First-principles data

| Compound | Symmetry | Theory | Result |
|---|---|---|---|
| GeBiGaS<sub>4</sub> | I-4m2, No. 119 | PET-OMat-S (machine-learned potential) | conventional cell volume 311.6 Å³; number of atoms in the cell 14; volume per atom 22.26 Å³ |
| LaCuAl<sub>5</sub> | P4/mmm, No. 123 | DFT-PBEsol | conventional cell volume 131.8 Å³; number of atoms in the cell 7 |
| MgCu<sub>2</sub>SnTe<sub>3</sub>Se | Cm, No. 8 | DFT-r2SCAN | conventional cell volume 454.5 Å³; number of atoms in the cell 16 |
| MoSiC2 | Ima2 | PET-OMAD-S (machine-learned potential) | conventional cell volume (32 atoms) 368.6 Å³ |
| RbTaSCl<sub>4</sub> | C2, No. 5 | r²SCAN+D3(BJ)+SOC | conventional cell volume 384.1 Å³; number of formula units Z 2 |
| C<sub>4</sub>H<sub>6</sub>O<sub>2</sub>S<sub>2</sub> | P-1, No. 2 | PET-OMAD-S+D3(BJ) (machine-learned potential) | conventional cell volume 277.9 Å³; number of atoms in the cell 28 |
| orthorhombic Ti<sub>3</sub>Sn | - | DFT-HSE06 | conventional cell volume (Z = 4) 281.6 Å³ |
| BaPd<sub>2</sub>SbBi | Pmm2, No. 25 | DFT-PBE | conventional cell volume (Z = 2) 260.5 Å³; volume per atom 26.05 Å³ |
| lithium niobite (LiNbO<sub>2</sub>) | - | DFT (LDA) | conventional cell volume 72.99 Å³; number of formula units Z 2; volume per atom 9.123 Å³ |
| CeLuCu<sub>2</sub>O<sub>2</sub>Te<sub>2</sub> | P4mm, No. 99 | DFT-r2SCAN | conventional cell volume (8 atoms) 151.7 Å³; volume per atom 18.96 Å³ |
| Al | Im-3m | PET-MAD-S 1.6 (machine-learned potential) | conventional cell volume (2 atoms) 32.48 Å³ |
| LuScS<sub>2</sub>Br<sub>2</sub> | Pmm2, No. 25 | r²SCAN+D3(BJ) | conventional cell volume (Z = 1) 159.2 Å³ |